First-principles data

When Li₃Mg₅SnAs₃ (space group R3m) is calculated with r²SCAN, the electron DOS mass mde is 0.67 m_0, the conduction-band effective DOS at 300 K is 1.4e+19 cm⁻³, the energy difference between the first and second conduction bands is 0.79 eV, the hole effective mass mh* is 0.47 m_0, the valence-band density-of-states effective mass is 1.4 m_0 and the valence-band effective DOS at 300 K is 4e+19 cm⁻³.
We ran r2SCAN+rVV10 on Pt₂Te₂Se (space group R3̄m) and found that its theoretical electronic band gap Eg with SOC included is 0.00 eV.
When CaNi₂O₄ (space group C2/c) is calculated with r2SCAN+U, the C46 is -3.8 GPa.
When SrCuO2 (space group P42/mmc) is calculated with r2SCAN+U, the shear modulus is 53 GPa and the Young's modulus E is 140 GPa.